With r2SCAN meta-GGA, we obtain for InGaPAs [P3m1] a V/N of 24 Å³/atom.
With HSE06 hybrid DFT, we obtain for La₂TeSeHF [Imm2] a V/N of 22 Å³/atom.
With r2SCAN+rVV10, we obtain for ZnBe₄Te₅ [P4₂/mmc] a V/N of 24 Å³/atom.
With r2SCAN meta-GGA, we obtain for FeRhIr₃B₃ [Pmmm] a V/N of 11 Å³/atom.